Simulation summary

According to PBE, ordered In0.25Al0.75P in Cm has a volume of the unit cell (16 atoms) of 353.9 Å³.
According to PBEsol, ordered Sr0.75Ca0.25O in Pm-3m has a cell volume V (8 atoms) of 129.4 Å³.
At the PBEsol level, CdHfO3 in C2/m shows a unit cell volume (20 atoms) of 278.5 Å³.
According to LDA, dolomite CaMgC2O6 in R-3 has a volume of the conventional unit cell (hexagonal axes, 30 atoms) of 305.9 Å³.
At the PET-MAD-S 1.6 (machine-learned potential) level, Ti3Al in P63/mmc shows a volume of the unit cell (Z = 2) of 133.4 Å³.
According to r2SCAN, Fe3Zn in Fm-3m has a volume of the conventional unit cell of 194.4 Å³ and a number of formula units Z of 4.
According to PET-OMAD-S (machine-learned potential), InGa3Al2As6 in Cm has a unit cell volume (24 atoms) of 568.1 Å³.
At the PBEsol level, FrLiZnPo2 in I-4m2 shows a unit-cell volume (Z = 2) of 330.5 Å³.
At the r²SCAN+U level, Co2ScSnO6 in R3 shows a unit cell volume (hexagonal axes) of 321.3 Å³ and a number of formula units Z of 3.
According to r2SCAN, Ti4AgIn in Cmmm has a unit cell volume (Z = 2) of 214.6 Å³.
At the r2SCAN level, TiWSeS in P3m1 shows a unit cell volume of 62.20 Å³ and a number of atoms in the cell of 4.
According to r2SCAN, Hf4Cu2S in C2/m has a unit cell volume (Z = 2) of 252.7 Å³.
At the r2SCAN level, YNi2P2 in P4/nmm shows a unit cell volume (10 atoms) of 141.8 Å³.
According to PBEsol, IrSnSe in P21/c has a unit cell volume (12 atoms) of 240.2 Å³.
At the MACE-MPA-0 (machine-learned potential) level, Mg2HgS3 in P3m1 shows a unit cell volume (Z = 2) of 294.3 Å³.
At the r²SCAN+U level, FeAl2O4 in I41/amd shows a cell volume (28 atoms) of 271.0 Å³.
According to PET-OMat-S (machine-learned potential), MnTe in P63/mmc (remark: doubtful: it relaxed to a cell whose proportions differ from the given one's by over 8%) has a cell volume V of 93.02 Å³ and a number of atoms in the cell of 4.
According to r²SCAN+D3(BJ)-ATM, Ti6In2N in P-3m1 has a unit cell volume of 144.3 Å³ and a number of formula units Z of 1.
According to r2SCAN, Rh3Pd2Pt4 in C2/m has a cell volume (18 atoms) of 266.4 Å³.
According to r²SCAN+rVV10, LiLu2CuSe4 in Pm has a cell volume (8 atoms) of 180.9 Å³.
At the PET-OMat-S (machine-learned potential) level, NbW2RuO8 in Cmmm (remark: doubtful: it relaxed to a cell whose proportions differ from the given one's by over 8%) shows a volume of the unit cell of 287.8 Å³, a number of formula units Z of 2 and a volume per atom of 11.99 Å³.
At the SCAN level, ZnIn2Te4 in I-4 shows a unit-cell volume of 475.3 Å³, a number of formula units Z of 2 and a volume per atom of 33.95 Å³.
At the PBE level, Au5Cu3Sn8 in C2/m shows a cell volume (Z = 2) of 706.9 Å³.
According to PET-OMat-S (machine-learned potential), Li5Cl4Br in I4/mmm has a cell volume V of 357.1 Å³ and a number of atoms in the cell of 20.